DFT results

With r2SCAN, we obtain for GdBiV2O8 [I-4m2, No. 119] a TMF of 0.42 K and a TCW of 0.42 K.